Computed values

HISS gives Rb₂AgVS₄ [Fddd, orthorhombic] (on the r2SCAN+rVV10 structure) a calculated E_gap of 2.69 eV. r2SCAN+rVV10 gives Na₂Mg(SO₃)₂·2H₂O [P1̄, triclinic] a magnetic moment per atom of 0.00 μB per atom. r2SCAN+rVV10 gives RbHgGa₂I₈ [P3̄, trigonal] an E_hull of 72 meV per atom, a cohesive energy Ec of 2.27 eV per atom, a calculated density of 4.81 g/cm^3 and a heat of formation with spin-orbit effects included of -0.650 eV per atom. r2SCAN+rVV10 with HSE06 band edges gives N_Se in BaIn₂Se₄ [Fddd, orthorhombic] (site 32h at 0.0 0.09 0.25) a zero-phonon line for electron capture in charge state 0 of 1.81 eV, a reorganisation energy λ for electron capture by a centre of charge 0 of 0.71 eV, a mean energy of the phonons coupled to electron capture by a center of charge 0 of 19 meV, a lower bound on the HR factor for electron capture at charge 0 of 37.0, a classical electron capture barrier ΔEb (initial charge 0) of 0.42 eV and an Eem (radiative e⁻ capture, initial charge 0) of 1.10 eV. r2SCAN+U predicts that Sr2PdPuO6 [R-3] has a first-neighbor distance r(Pd–O) of 2.01 Å, a first-neighbor distance r(Pu–O) of 2.18 Å and a first-neighbor distance r(Sr–O) of 2.53 Å. DFT-r2SCAN predicts that the (100) surface of La3AlCrS7 [P21] (ending in La over LaS2) has a sphere-integrated magnetic moment of the topmost chromium atoms of 3.25 Bohr magnetons. DFT-r2SCAN gives Ba₆O₅F [C2/m, monoclinic] a resistivity–mean free path product along the worst axis of 41.0 ×10⁻¹⁶ Ω m². DFT-r2SCAN predicts that Cs₂CaZn₃F₁₂ [R3̄m, rhombohedral] has an EFG tensor eigenvalue Vzz for Cs of -0.85 ×10²¹ V/m², an EFG asymmetry parameter η at the Cs site of 0.00, a size of the Cs NMR quadrupolar coupling CQ of 0.070 MHz, a highest zero-field quadrupole resonance frequency of the Cs nuclei of 0.015 MHz, an EFG tensor eigenvalue Vzz for Ca of 2.93 ×10²¹ V/m² and an EFG asymmetry parameter η at the Ca site of 0.00. DFT-r2SCAN gives the (100) face of YbPdGa [Pnma, orthorhombic] (top layer Yb, then Ga) an Yb surface-atom displacement along the outward normal, referenced to the slab center of -0.12 Å. DFT-r2SCAN gives Ta₆OsRu [P4/mmm, tetragonal] a density of electronic states g(E) within roughly 0.4 eV on either side of the Fermi level of 0.479 states/eV per atom and a mixing energy relative to Ta₃Ru and Ta₃Os in the P4/mmm structure of -2.439 meV per atom. r2SCAN with HSE06 band edges predicts that V_B in Ca₅(BO₃)₃F [Cm, monoclinic] (site 2a at 0.35 0 0.68, in the growth that favours it most) has a defect formation energy E^f for a mid-gap Fermi level of 2.43 eV. DFT-r2SCAN gives Sr₂Au₄Zn₃Bi [P4̄m2, tetragonal] a bismuth 6p occupation number per atom of 4.1 and a centre of gravity of the occupied Bi 6p states with respect to the Fermi energy of -3.13 eV. DFT-PBEsol predicts that AgF [P6₃/mmc, hexagonal] (+2.4% biaxial strain in the (0001) plane, other dimensions held) (remark: without LO-TO splitting) has a highest Γ-point phonon frequency of 303 cm^-1. DFT-r2SCAN gives Ca₃Ce₂ZrN₆ [C2/m, monoclinic] an E_hull of 9 meV per atom, a cohesive energy Ec of 5.65 eV per atom and a calculated density of 5.37 g/cm^3. DFT-r2SCAN gives double perovskite Ba₂ErRuO₆ an EFG asymmetry parameter η at the O site of 0.04, a size of the O NMR quadrupolar coupling CQ of 3.28 MHz and a highest zero-field quadrupole resonance frequency of the O nuclei of 0.985 MHz. DFT-r2SCAN predicts that BaAu₂GaSn [P4/nmm, tetragonal] has a calculated density of 9.75 g/cm^3. DFT-r2SCAN gives Mg₈Ir₂In [C2/m, monoclinic] a CIE L* of 85, a CIELAB red-green coordinate a* of 1, a b* of 0.00 and a C* value in CIELAB color space of 1. r2SCAN+rVV10 with HSE06 band edges predicts that an Au (100) (Fm3̄m) contact on SrZnO₂ (101) (Pnma), lattice match 2 (remark: this method failed a lab check: a barrier's change between two metals on one substrate) has an electron barrier height of 2.46 eV and a hole barrier height of 1.39 eV. DFT-r2SCAN predicts that Pt₂SnGe₂ [C2/m, monoclinic] has a shear modulus μ of 43.7 GPa, an E of 117 GPa, a Poisson's ratio of 0.34, a calculated density of 11.5 g/cm^3, a bulk modulus B of 123 GPa and a universal anisotropy index A^U of 1.9. DFT-r2SCAN gives B2 MnNi [Pm3̄m, cubic] an absolute ratio of negative- to positive-Grüneisen mode contributions to thermal expansion at 300 K, calculated with r²SCAN of 0.00 % and a mean linear thermal expansion coefficient at 300 K within the full quasi-harmonic approximation (r2SCAN) of 9.7 ppm/K. DFT-r2SCAN gives BiFeIO₆ [P3̄1c, trigonal] an average volume per atom of 13.3 Å3/atom. HSE06 with spin–orbit coupling gives n-type carriers in Sb₂TeS₂ [R3m, rhombohedral] a Seebeck coefficient α for a doping density of 1e+18/cm³ at 900 K of -122 uV/K, a Seebeck coefficient α for a doping density of 1e+19/cm³ at 900 K of -334 uV/K and a Seebeck coefficient α for a doping density of 1e+20/cm³ at 900 K of -177 uV/K. DFT-PBEsol predicts that Na_Sb⁰ in NaBa₃SbO₆ [R3̄c, rhombohedral] (44-atom cell, from the pure elements) has a defect formation enthalpy ΔHf of 8.57 eV. DFT-PBEsol predicts that FeNi3Ge4 [Pm] has a calculated density of 8.33 g/cm^3, a decomposition energy ΔEd (compound minus competing phases) of 8 meV per atom and a DOS(EF) of 0.37 per eV per atom.